DFT results

According to r2SCAN+U, the (100) surface of CoP2O6 in C2/c (ending in O (out of PO) over half a plane of Co, O, P (out of PO) and O, from the bulk band edges) has a surface EA of 4.5 eV. At the r2SCAN meta-GGA level, the Nb2Ir2InSb(101) surface in I-42d, No. 122 (a half-occupied layer of Ir termination above NbSb, from the bulk band edges) shows a surface EA of 3.8 eV. According to HSE06 hybrid DFT, the MgCd4O5(210) surface in I-4, No. 82 (O termination above MgCd4O3, from the bulk band edges) has a surface EA of 5.0 eV. At the HSE06 hybrid DFT level, the Al2WO6(11-20) surface in P-31m, No. 162 (3 O termination above Al2W, from the bulk band edges) shows a surface EA of 5.0 eV. According to HSE06 hybrid DFT, the Ca3Ga3SbSi2O14(10-10) surface in P321, No. 150 (O termination above Ca, from the bulk band edges) has a surface EA of 3.4 eV. According to r2SCAN meta-GGA, the AgPdGaO4(101) surface in Imma, No. 74 (a half-occupied layer of Ga termination above Ag, from the bulk band edges) has a surface EA of 5.0 eV. According to r2SCAN meta-GGA, the SrMg2P2(10-12) surface in P-3m1, No. 164 (a half-occupied layer of Sr termination above Mg, from the bulk band edges) has a surface EA of 1.7 eV. According to r2SCAN+U, a (001) slab of PbCrO(BO3) in Pnma, No. 62 (Pb termination above B, 2 O and O, from the bulk band edges) has a surface EA of 1.4 eV. At the r2SCAN meta-GGA level, the (110) surface of Ca2Fe7O11 in C2/m (ending in O over Ca, from the bulk band edges) shows a surface EA of 3.1 eV. According to WC, the PbTe2(001) surface in Pa-3, No. 205 (t_film = 11.4 Å) has a surface EA of 3.7 eV. At the r2SCAN+D3(BJ) level, a nanosheet of HfSTe in P3m1, No. 156 (2-layer-thick film) shows a surface EA of 4.7 eV. At the HSE06 hybrid DFT level, the (110) surface of Nd3TaO7 in C2221 (ending in O over O and 2 O, from the bulk band edges) (remark: 4f levels left out) shows a surface EA of 2.4 eV. According to DFT-LDA, the anatase titania(110) surface (t_film = 4.0 Å) has a surface EA of 4.4 eV. Experiment gives TiO2 (anatase, I41/amd) a surface electron affinity of 4.1 eV (conduction band minimum relative to vacuum). At the HSE06 hybrid DFT level, the CaZr(AsO4)2(100) surface in I-4m2, No. 119 (O termination above O and CaZrAs2O4, from the bulk band edges) shows a surface EA of 3.3 eV.